PBE+D3(BJ) predicts that InS (space group R3m) has a unit-cell volume (hexagonal axes, 12 atoms) of 314.6 Å³.
rVV10 predicts that NiO (space group Fm-3m) (remark: not the ground state) has a unit-cell volume (Z = 4) of 76.48 Å³.
DFT-r2SCAN gives WCrO6 (space group P4/mmm) a unit-cell volume (Z = 1) of 102.4 Å³.
r2SCAN+U predicts that thortveitite-type Ni2As2O7 has a unit-cell volume (22 atoms) of 255.6 Å³.
DFT-r2SCAN predicts that La8Pt2Se2TeS3 (space group C2/m) has a unit-cell volume of 901.1 Å³, a number of formula units Z of 2 and a volume per atom of 28.16 Å³.
DFT-r2SCAN predicts that Li2Ni2GeSi (space group P4mm) has a unit-cell volume of 88.62 Å³ and a number of formula units Z of 1.
DFT-PBEsol gives BeZn3Se4 (space group P3m1) a unit-cell volume of 168.5 Å³, a number of atoms in the cell of 8 and a volume per atom of 21.06 Å³.
MACE-MPA-0 (machine-learned potential) predicts that Heusler MnCo2Ge has a unit-cell volume (16 atoms) of 188.8 Å³ and a volume per atom of 11.80 Å³.
r2SCAN+rVV10 gives InNbF8 (space group P2_1/c) a unit-cell volume of 627.2 Å³ and a number of atoms in the cell of 40.
DFT-PBE predicts that W3Ru3AlSi2 (space group P-62m) has a unit-cell volume of 131.0 Å³ and a number of formula units Z of 1.
EAM (force field) gives α-Ti (space group P6_3/mmc) a unit-cell volume of 35.74 Å³ and a number of atoms in the cell of 2.
r2SCAN+D3(BJ) predicts that KRbNa2Cd2Te4 (space group C222) has a unit-cell volume of 668.7 Å³ and a number of formula units Z of 2.
PET-MAD-S 1.6 (machine-learned potential) gives ordered Sn1.5Si2.5Pb3 (space group R3m) a unit-cell volume (hexagonal axes) of 1340 Å³ and a number of atoms in the cell of 42.
DFT-r2SCAN gives cubic spinel NiCo2O4 a unit-cell volume of 514.4 Å³ and a number of formula units Z of 8.
r2SCAN+rVV10 gives LaGdCl3 (space group C2/m) a unit-cell volume of 567.4 Å³ and a number of formula units Z of 4.
DFT-PBEsol gives Ag2Cd3Sn (space group C2/m) a unit-cell volume (Z = 2) of 240.3 Å³ and a volume per atom of 20.02 Å³.